Q: What does r2SCAN+rVV10 give for monoclinic TaFeSe₃ in P2₁/m?
A: The layer electron affinity is 5.25 eV, the layer thickness between outermost nuclei is 4.09 Å, the layer strain when freed is 0.0 %, the layer spacing in the crystal is 6.32 Å and the shortest contact between layers is 3.63 Å.